Calculations on Ag₂Pd₁₅Ca₃ (021) in Cmmm with r2SCAN meta-GGA yield a surface energy of 1.2 J/m2.

With r2SCAN meta-GGA, we obtain for the (0001) surface of SrCdInBi2 in R-3m a surface energy of 0.4 J/m2.